DFT results

[DFT-r2SCAN] Ca₂ZnSn [Fm3̄m, No. 225]: E_above_hull = 65 meV per atom, atomization energy per atom = 2.78 eV per atom, N(EF) = 0.18 per eV per atom, Sommerfeld parameter γ from the bare DOS at EF = 1.68 mJ/(mol K²), density = 4.13 g cm⁻³, ΔHf (incl. SOC) = -0.554 eV per atom